DFT results

Ca2Bi2O2S3 in C2/m was studied in r²SCAN, where its conventional cell volume equals 392.8 Å³ and its number of atoms in the cell equals 18.
Within GGA-PBE, Al6P2Sb3As in Cm is found to have a volume of the conventional unit cell of 614.9 Å³, a number of formula units Z of 2 and a volume per atom of 25.62 Å³.
BiIn2Te3 in Immm was studied in r2SCAN+rVV10, where its volume of the conventional unit cell equals 377.3 Å³ and its number of formula units Z equals 2.
Within r2SCAN+rVV10, Eu2SiO3S in C2/m is found to have a unit cell volume (28 atoms) of 434.6 Å³.